Simulation summary

crystal; space group; method; result
HfZr3Co4Ni4In4; P-43m, #215; HSE12s; "conventional cell volume 253.9 Å³; number of formula units Z 1"
PtRu3GeSi3; Pm, #6; GGA-PBEsol; unit cell volume (Z = 1) 111.3 Å³
double perovskite Sr2AlNbO6; -; optB88-vdW; "unit cell volume 482.2 Å³; number of atoms in the cell 40"
Ra3PdSe5; P21/m, #11; r2SCAN+rVV10; cell volume V (Z = 2) 597.4 Å³
SbSO; I4/mmm, #139; r2SCAN+D3(BJ)-ATM; unit cell volume (12 atoms) 207.0 Å³
CoPt2Ni; P4/mmm; r²SCAN; "cell volume (Z = 1) 52.96 Å³; volume per atom 13.24 Å³"
InGaSbAs; Pm; LDA; "cell volume 332.8 Å³; number of atoms in the cell 12"
calcium titanate-type MgAl2O4; -; TM; "cell volume 239.0 Å³; number of formula units Z 4; volume per atom 8.537 Å³"
SnSb3; Pmm2, #25; SevenNet-0 (machine-learned potential); "volume of the conventional unit cell 126.2 Å³; number of formula units Z 1; volume per atom 31.54 Å³"
TiMoSi2; Pmmm, #47; PET-MAD-S 1.6 (machine-learned potential); conventional cell volume (Z = 1) 56.75 Å³
HfZrTi2Si4; Pmmm, #47; PET-MAD-S 1.6 (machine-learned potential); "cell volume V 128.9 Å³; number of formula units Z 1"
Ba2Ca2TlBi; P4mm, #99; r²SCAN; "unit cell volume 239.1 Å³; number of formula units Z 1; volume per atom 39.85 Å³"
Li3LaGdNb19O32; P1, #1; r²SCAN; "volume of the unit cell 748.7 Å³; number of formula units Z 1"
CeIr5; P6/mmm, #191; GGA-PBEsol; "volume of the conventional unit cell 102.4 Å³; number of formula units Z 1; volume per atom 17.06 Å³"
Tl2Sb3AsO12; P312, #149; r2SCAN+rVV10; cell volume V (Z = 1) 242.5 Å³
Gd8Mg5Ni4; P2/m, #10; r²SCAN; "volume of the conventional unit cell (17 atoms) 429.6 Å³; volume per atom 25.27 Å³"
BaBePH; P3m1, #156; PET-OMAD-S (machine-learned potential); "volume of the conventional unit cell 67.20 Å³; number of formula units Z 1"
RuGe; R-3m; GGA-PBEsol; conventional cell volume (hexagonal axes, 12 atoms) 190.3 Å³
In2AlPAs2; P-3m1; GGA-PBEsol; "cell volume V 122.1 Å³; number of formula units Z 1"
Sc5InN6; C2/m; GGA-PBE; "unit cell volume 280.7 Å³; number of atoms in the cell 24"
ordered Zr0.25Hf0.75O2; C222, #21; PET-OMat-S+D3(BJ) (machine-learned potential); "unit cell volume 337.8 Å³; number of atoms in the cell 24"
NbVPt14; Imm2, #44; GGA-PBEsol; "unit cell volume 481.0 Å³; number of formula units Z 2"
SiC; P63, #173; HSE06; "unit cell volume (Z = 38) 791.2 Å³; volume per atom 10.41 Å³"
La4Ac; R-3m; r2SCAN+rVV10; "unit cell volume (hexagonal axes, Z = 3) 563.4 Å³; volume per atom 37.56 Å³"
B5N2P2As; I-4m2, #119; r2SCAN+rVV10; volume of the unit cell (20 atoms) 192.1 Å³
4H-Ag; P63/mmc; PET-OMat-S (machine-learned potential); "unit cell volume 71.33 Å³; number of atoms in the cell 4"
SrLaPd2As2; Imm2; GGA-PBEsol; "unit-cell volume 533.7 Å³; number of atoms in the cell 24; volume per atom 22.24 Å³"
TiNbNi2Cu; Ama2, #40; GAM; "unit cell volume 566.5 Å³; number of formula units Z 8"
HfVSn; I4/mmm, #139; r²SCAN; "unit cell volume 229.9 Å³; number of atoms in the cell 12; volume per atom 19.16 Å³"
AgAu7; Fm-3m, #225; PET-OMat-S (machine-learned potential); unit cell volume (Z = 4) 573.4 Å³
Nb2W2RuC5; P3m1, #156; PET-OMat-S (machine-learned potential); conventional cell volume (Z = 1) 108.6 Å³
CsB3O5; P212121, #19; HSEsol; volume of the conventional unit cell (36 atoms) 483.1 Å³